Calculated properties

V₄CN (P3̄m1), lattice fixed to that of Ta₄CN | BEEF-vdW | DOS near E_F (about ±0.2 eV): 0.887 states/eV per atom
antifluorite K₂S | r2SCAN+rVV10 | ρ: 1.84 g/cc | energy relative to competing phases: -173 meV atom⁻¹ | crystal binding energy relative to isolated atoms: 2.91 eV per atom; vs experiment: density = 1.8 g/cm³ (fluorite, X-ray), cohesive energy = 2.89 eV per atom (heats of formation)
CrFe₆B₂ (Immm) | HSE06 | computed band gap: 0.00 eV
LiNbO₂(0001)/Ga₄GeO₈(201̄) heterojunction | r2SCAN+rVV10 with HSE06 band edges | valence band offset E_v(LiNbO₂) − E_v(Ga₄GeO₈): 4.37 eV | conduction band offset E_c(LiNbO₂) − E_c(Ga₄GeO₈): 2.48 eV
CsGa₃S₅ (P2₁/c), at 600 kelvin | r2SCAN+rVV10 | frequency at which the normalised accumulated lattice thermal conductivity for 100 nm crystallites reaches 50%: 30 cm^-1 | frequency at which the normalised accumulated lattice thermal conductivity for 100 nm crystallites reaches 90%: 146 cm^-1
Sr₂AgF₆ (Cmce) | r2SCAN | Ag–F nearest-neighbor distance: 2.09 angstrom | Sr–F nearest-neighbor distance: 2.48 angstrom
α-FeSi2 on ZnS(110) | r2SCAN with HSE06 band edges (remark: this method failed a lab check: a barrier's change between two contacts on one III–V crystal; this method failed a lab check: a barrier's change between two nitrides or other such compounds on Si or Ge) | Schottky barrier to the conduction band: 1.58 eV | Schottky barrier to the valence band: 1.78 eV
Na2CdSi2S6 (Cc) | r2SCAN | Bader volume averaged over Na sites: 10.6 Å³ | Bader volume averaged over Cd sites: 19.6 Å³ | Bader volume averaged over Si sites: 5.7 Å³ | Bader volume averaged over S sites: 34.2 Å³
YGe₃ (Cmcm) | PET-MAD-S 1.6 (machine-learned potential) | G_H: 52.04 GPa | aggregate Young's modulus Y (VRH): 127.3 GPa | Hill-averaged Poisson ratio: 0.223 | polycrystalline longitudinal elastic wave velocity v_l: 4.862 km/s | polycrystalline transverse sound velocity: 2.903 km/s | θ_D^el: 348.8 K
Tl₃Nd₂DyS₆ (C2/m) | r2SCAN+rVV10 | Dy–S nearest-neighbor distance: 2.75 angstrom | Nd–S nearest-neighbor distance: 2.84 angstrom | Tl–S nearest-neighbor distance: 3.20 angstrom
NaNi₃O₆ (C2/m) | HSE06 | computed band gap: 2.37 eV
Ag₂SnTe₃ (Cmc2₁) | r2SCAN+rVV10 | mean atomic volume: 33.0 Å^3/atom